Computed values

[r²SCAN+rVV10] K5CuTeS2 in P4/mmm: distance between the nearest copper and sulfur atoms = 2.10 Å, distance between the nearest potassium and sulfur atoms = 2.98 Å, distance between the nearest potassium and tellurium atoms = 3.82 Å
[r2SCAN] Sr2CaIr in Pnma: distance between the nearest calcium and iridium atoms = 2.81 Å, distance between the nearest strontium and iridium atoms = 3.09 Å
[r2SCAN] Sr4CaMg in P4/mmm, tetragonal: distance between the nearest strontium and magnesium atoms = 3.63 Å, distance between the nearest strontium and calcium atoms = 4.11 Å
[r²SCAN+U+rVV10] Ra2VCl6 in P21/c, monoclinic: distance between the nearest vanadium and chlorine atoms = 2.46 Å, distance between the nearest radium and chlorine atoms = 3.25 Å
[r2SCAN] ZnGa2S4 in P-42m, tetragonal: distance between the nearest gallium and sulfur atoms = 2.29 Å, distance between the nearest zinc and sulfur atoms = 2.33 Å
[r2SCAN] Sr2TiO(PO4)2 in Cc, monoclinic: distance between the nearest phosphorus and oxygen atoms = 1.51 Å, distance between the nearest titanium and oxygen atoms = 1.75 Å, distance between the nearest strontium and oxygen atoms = 2.52 Å
[r2SCAN] FePt2Be in P4/mmm, tetragonal: distance between the nearest platinum and beryllium atoms = 2.43 Å, distance between the nearest iron and platinum atoms = 2.70 Å
[r²SCAN+rVV10] KSrP in Pnma, orthorhombic: distance between the nearest strontium and phosphorus atoms = 3.06 Å, distance between the nearest potassium and phosphorus atoms = 3.28 Å